Calculated properties

Within r²SCAN, Sb-121 Mossbauer data on SnNiHf₁₀Sb₄ in I422 is found to have an isomer shift (IS) at the Sb site relative to InSb of 2.47 mm/s, a Mössbauer quadrupole coupling of antimony of -6.04 mm/s, an electric field gradient V_zz at Sb of 13.8 ×10²¹ V/m² and a η_Q(Sb) of 0.71.
Sb-121 Mossbauer data on LaLi₃Sb₂ in P-3m1 was studied in r²SCAN, where its isomer shift (IS) at the Sb site relative to InSb equals 1.50 mm/s, its Mössbauer quadrupole coupling of antimony equals -0.57 mm/s, its electric field gradient V_zz at Sb equals 1.30 ×10²¹ V/m² and its η_Q(Sb) equals 0.00.
Within r²SCAN, Sb-121 Mossbauer data on Sn₃Ir₄Sr₂Sb in P-4m2 is found to have an isomer shift (IS) at the Sb site relative to InSb of 1.82 mm/s, a Mössbauer quadrupole coupling of antimony of 4.79 mm/s, an electric field gradient V_zz at Sb of -10.9 ×10²¹ V/m² and a η_Q(Sb) of 0.00.
Within r2SCAN+rVV10, Sb-121 Mossbauer data on CuSb₂ in P-3m1 is found to have an isomer shift (IS) at the Sb site relative to InSb of -2.28 mm/s, a Mössbauer quadrupole coupling of antimony of -5.07 mm/s, an electric field gradient V_zz at Sb of 11.6 ×10²¹ V/m² and a η_Q(Sb) of 0.00.
The 121Sb Mössbauer spectrum of Ca2LuSbO6 in R-3 was studied in r²SCAN, where its isomer shift (IS) at the Sb site relative to InSb equals 8.49 mm/s, its Mössbauer quadrupole coupling of antimony equals 0.51 mm/s, its electric field gradient V_zz at Sb equals -1.16 ×10²¹ V/m² and its η_Q(Sb) equals 0.00.
Within r2SCAN+rVV10, Sb-121 Mossbauer data on La₄SbAsTe₂ in P2/m is found to have an isomer shift (IS) at the Sb site relative to InSb of 1.19 mm/s, a Mössbauer quadrupole coupling of antimony of -0.67 mm/s, an electric field gradient V_zz at Sb of 1.52 ×10²¹ V/m² and a η_Q(Sb) of 0.01.
Within r2SCAN+rVV10, Sb-121 Mossbauer data on Rb₂FrSb in Fm-3m is found to have an isomer shift (IS) at the Sb site relative to InSb of 0.92 mm/s and a Mössbauer quadrupole coupling of antimony of 0.00 mm/s.
Sb-121 Mossbauer data on Pd₆TiSb in P4/mmm was studied in r²SCAN, where its isomer shift (IS) at the Sb site relative to InSb equals 1.10 mm/s, its Mössbauer quadrupole coupling of antimony equals -1.00 mm/s, its electric field gradient V_zz at Sb equals 2.28 ×10²¹ V/m² and its η_Q(Sb) equals 0.00.
Sb-121 Mossbauer data on Pt₉Sc₂Sb in P4/mmm was studied in r²SCAN, where its isomer shift (IS) at the Sb site relative to InSb equals 0.49 mm/s, its Mössbauer quadrupole coupling of antimony equals -1.65 mm/s, its electric field gradient V_zz at Sb equals 3.77 ×10²¹ V/m² and its η_Q(Sb) equals 0.00.
Within r2SCAN+rVV10, Sb-121 Mossbauer data on Cu₂RbSbBr₆ in R-3 is found to have an isomer shift (IS) at the Sb site relative to InSb of -9.58 mm/s, a Mössbauer quadrupole coupling of antimony of 0.59 mm/s, an electric field gradient V_zz at Sb of -1.35 ×10²¹ V/m² and a η_Q(Sb) of 0.00.
Within r²SCAN, Sb-121 Mossbauer data on InNbSb in Fddd is found to have an isomer shift (IS) at the Sb site relative to InSb of 0.13 mm/s, a Mössbauer quadrupole coupling of antimony of 7.26 mm/s, an electric field gradient V_zz at Sb of -16.6 ×10²¹ V/m² and a η_Q(Sb) of 0.97.
Within r²SCAN, Sb-121 Mossbauer data on ordered Hf₀.₅Zr₁.₅Sb in P-4m2 is found to have an isomer shift (IS) at the Sb site relative to InSb of 2.48 mm/s, a Mössbauer quadrupole coupling of antimony of 0.92 mm/s, an electric field gradient V_zz at Sb of -2.11 ×10²¹ V/m² and a η_Q(Sb) of 0.76.
Sb-121 Mossbauer data on AlNbHf₁₀Sb₄ in I422 was studied in r²SCAN, where its isomer shift (IS) at the Sb site relative to InSb equals 2.27 mm/s, its Mössbauer quadrupole coupling of antimony equals -6.16 mm/s, its electric field gradient V_zz at Sb equals 14.1 ×10²¹ V/m² and its η_Q(Sb) equals 0.75.
Within r2SCAN+rVV10, Sb-121 Mossbauer data on BiPt₂BaSb in P2₁/m is found to have an isomer shift (IS) at the Sb site relative to InSb of 1.18 mm/s, a Mössbauer quadrupole coupling of antimony of -1.23 mm/s, an electric field gradient V_zz at Sb of 2.80 ×10²¹ V/m² and a η_Q(Sb) of 0.82.
Sb-121 Mossbauer data on Ca₃SbP in Pmma was studied in r2SCAN+rVV10, where its isomer shift (IS) at the Sb site relative to InSb equals 1.52 mm/s, its Mössbauer quadrupole coupling of antimony equals -3.97 mm/s, its electric field gradient V_zz at Sb equals 9.05 ×10²¹ V/m² and its η_Q(Sb) equals 0.92.